Compound, Symmetry, Theory, Result
Cd-In-Bi compound Cd2InBi, "P4/mmm, #123", PBEsol, unit cell volume 100.4 Å³; number of formula units Z 1
HfBrCl, "R3m, #160", HSE06+D3, "unit cell volume (hexagonal axes, Z = 3) 192.6 Å³"
zircon-type ScPO4, "I41/amd, #141", HSEsol, unit cell volume (24 atoms) 245.8 Å³; volume per atom 10.24 Å³
CaCoCrWSe6, "P-1, #2", r2SCAN, unit cell volume (Z = 4) 891.2 Å³
InCl2Br, "C2/m, #12", r2SCAN+D3(BJ), unit cell volume 450.5 Å³; number of atoms in the cell 16
Mn-Fe-Co-Ni compound Mn3Fe4Co8Ni, "Pm-3m, #221", r2SCAN, unit cell volume (Z = 1) 183.0 Å³; volume per atom 11.44 Å³
CrPd5P, P4/mmm, r2SCAN, unit cell volume 104.4 Å³; number of formula units Z 1
potassium sodium ruthenium oxide KNaRuO4, "P21/m, #11", r2SCAN, unit cell volume 240.1 Å³; number of atoms in the cell 14; volume per atom 17.15 Å³